DFT results

a-Ga₁₂Ge₄₆Sb₁₁Se₃₁ (at.%) by r2SCAN+rVV10 (remark: a learned potential made the glass) => phonon contribution to the entropy at room temperature 4.61 k_B per atom, zero-point energy 27.8 meV/atom
a-In₂O₃-ZnO (molar ratio 37:63) by r2SCAN+rVV10 (remark: a learned potential made the glass) => phonon contribution to the entropy at room temperature 2.80 k_B per atom, zero-point energy 58.1 meV/atom
amorphous Sb33Ge31S36 by r2SCAN+rVV10 (remark: a learned potential made the glass) => phonon contribution to the entropy at room temperature 4.50 k_B per atom, zero-point energy 30.8 meV/atom
amorphous Fe₄₆Ni₃₈Hf₁₆ alloy (at.%) by DFT-r2SCAN (remark: a learned potential made the glass) => phonon contribution to the entropy at room temperature 3.93 k_B per atom, zero-point energy 32.9 meV/atom
amorphous Si34Se66 by r2SCAN+rVV10 (remark: a learned potential made the glass) => phonon contribution to the entropy at room temperature 4.13 k_B per atom, zero-point energy 40.1 meV/atom
amorphous Si50Li23Al15Sr12 oxide by r2SCAN+rVV10 (remark: a learned potential made the glass) => phonon contribution to the entropy at room temperature 1.91 k_B per atom, zero-point energy 92.0 meV/atom
amorphous Zr47Cu31Al13Ni9 by DFT-r2SCAN (remark: a learned potential made the glass) => phonon contribution to the entropy at room temperature 4.23 k_B per atom, zero-point energy 29.8 meV/atom
amorphous Al49Y29Hf22 oxide by r2SCAN+rVV10 (remark: a learned potential made the glass) => phonon contribution to the entropy at room temperature 2.09 k_B per atom, zero-point energy 76.4 meV/atom
amorphous Fe₇₆Hf₁₆Cr₈ alloy (at.%) by DFT-r2SCAN (remark: a learned potential made the glass) => phonon contribution to the entropy at room temperature 3.88 k_B per atom, zero-point energy 33.2 meV/atom
a-HfO₂–Ta₂O₅–SiO₂ (43.1 mol% HfO₂, 19.8 mol% Ta₂O₅, 37.1 mol% SiO₂) by r2SCAN+rVV10 (remark: a learned potential made the glass) => phonon contribution to the entropy at room temperature 2.25 k_B per atom, zero-point energy 79.9 meV/atom
a-Ga₂O₃-In₂O₃-SnO₂ (molar ratio 37.9:23.4:38.7) by r2SCAN+rVV10 (remark: a learned potential made the glass) => phonon contribution to the entropy at room temperature 2.42 k_B per atom, zero-point energy 67.5 meV/atom
a-Ge₁₁Se₈₉ (at.%) by r2SCAN+rVV10 (remark: a learned potential made the glass) => phonon contribution to the entropy at room temperature 5.20 k_B per atom, zero-point energy 25.8 meV/atom
a-Ni₅₁Si₂₁N₂₈ (at.%) by DFT-r2SCAN (remark: a learned potential made the glass; the alloy has partly unmixed) => phonon contribution to the entropy at room temperature 2.62 k_B per atom, zero-point energy 65.0 meV/atom
a-SnO₂-ZnO-In₂O₃ (molar ratio 64.1:25.4:10.5) by r2SCAN+rVV10 (remark: a learned potential made the glass) => phonon contribution to the entropy at room temperature 2.51 k_B per atom, zero-point energy 65.3 meV/atom
amorphous Fe₆₈Ta₁₆Cu₇P₉ alloy (at.%) by DFT-r2SCAN (remark: a learned potential made the glass; some cells are partly ordered) => phonon contribution to the entropy at room temperature 3.76 k_B per atom, zero-point energy 35.4 meV/atom
amorphous Si62Mg17Y11Al10 oxynitride with 56% N by r2SCAN+rVV10 (remark: a learned potential made the glass) => phonon contribution to the entropy at room temperature 1.60 k_B per atom, zero-point energy 97.6 meV/atom
a-In₂O₃-Al₂O₃ (molar ratio 95:5) by r2SCAN+rVV10 (remark: a learned potential made the glass) => phonon contribution to the entropy at room temperature 2.68 k_B per atom, zero-point energy 61.1 meV/atom
amorphous Co₆₁Fe₂₃P₁₆ alloy (at.%) by DFT-r2SCAN (remark: a learned potential made the glass) => phonon contribution to the entropy at room temperature 3.43 k_B per atom, zero-point energy 39.5 meV/atom
a-ZrO₂–Ta₂O₅–HfO₂ (76 mol% ZrO₂, 17 mol% Ta₂O₅, 7 mol% HfO₂) by r2SCAN+rVV10 (remark: a learned potential made the glass) => phonon contribution to the entropy at room temperature 2.30 k_B per atom, zero-point energy 69.7 meV/atom
a-SiO₂–La₂O₃–ZrO₂ (80 mol% SiO₂, 14.3 mol% La₂O₃, 5.7 mol% ZrO₂) by r2SCAN+rVV10 (remark: a learned potential made the glass) => phonon contribution to the entropy at room temperature 2.07 k_B per atom, zero-point energy 90.6 meV/atom
amorphous Ge29Si24Te31Se16 by r2SCAN+rVV10 (remark: a learned potential made the glass) => phonon contribution to the entropy at room temperature 4.55 k_B per atom, zero-point energy 32.3 meV/atom
amorphous Zr₇₈Nb₂₂ alloy (at.%) by DFT-r2SCAN (remark: a learned potential made the glass) => phonon contribution to the entropy at room temperature 4.82 k_B per atom, zero-point energy 23.9 meV/atom
a-C₉₂H₈ (ρ = 2.359 g/cm³) by r2SCAN+rVV10 (remark: a learned potential made the glass) => phonon contribution to the entropy at room temperature 0.619 k_B per atom, zero-point energy 175 meV/atom
a-HfO₂–SiO₂–Al₂O₃ (47.4 mol% HfO₂, 37 mol% SiO₂, 15.6 mol% Al₂O₃) by r2SCAN+rVV10 (remark: a learned potential made the glass) => phonon contribution to the entropy at room temperature 2.00 k_B per atom, zero-point energy 85.4 meV/atom